{"compound": "AlGa3N2As2", "space_group": "P3m1, no. 156", "method": "PET-MAD-S 1.6 (machine-learned potential)", "unit cell volume (8 atoms) [Å³]": 133.0}
{"compound": "Cs2SeI4", "space_group": "I4/mmm, no. 139", "method": "WC", "unit cell volume (14 atoms) [Å³]": 698.1}
{"compound": "ScBiSb2Se2Te4", "space_group": "Pm", "method": "SevenNet-0+D3(BJ) (machine-learned potential)", "unit cell volume (10 atoms) [Å³]": 294.0}
{"compound": "GeMoCSn", "space_group": "P-4m2, no. 115", "method": "r2SCAN+rVV10", "unit cell volume (8 atoms) [Å³]": 150.7, "volume per atom [Å³]": 18.84}
{"compound": "ZrIr2Fe", "space_group": "P4/mmm", "method": "r²SCAN", "remark": "doubtful: it relaxed to a cell whose proportions differ from the given one's by over 8%", "unit cell volume (Z = 1) [Å³]": 61.93}
{"compound": "LaNiCu4", "space_group": "Cmmm", "method": "r²SCAN", "unit cell volume (Z = 2) [Å³]": 181.3, "volume per atom [Å³]": 15.11}
{"compound": "SnGe3O8", "space_group": "C222", "method": "revTPSS", "unit cell volume [Å³]": 277.9, "number of atoms in the cell": 24, "volume per atom [Å³]": 11.58}
{"compound": "ZrTiPd", "space_group": "P4/nmm, no. 129", "method": "r²SCAN", "unit cell volume (Z = 2) [Å³]": 107.9, "volume per atom [Å³]": 17.98}
{"compound": "cubic gallium monophosphide", "method": "PBEsol", "unit cell volume [Å³]": 160.6, "number of formula units Z": 4, "volume per atom [Å³]": 20.07}
{"compound": "Cr6PdGa4", "space_group": "P4/mmm", "method": "r²SCAN", "unit cell volume (Z = 2) [Å³]": 302.5}
{"compound": "rock-salt stannous sulfide", "space_group": "Fm-3m, no. 225", "method": "RPBE", "unit cell volume (Z = 4) [Å³]": 205.4}
{"compound": "Zn4SSe3", "space_group": "R3m", "method": "SevenNet-l3i5+D3(BJ) (machine-learned potential)", "unit cell volume (hexagonal axes) [Å³]": 526.0, "number of formula units Z": 3}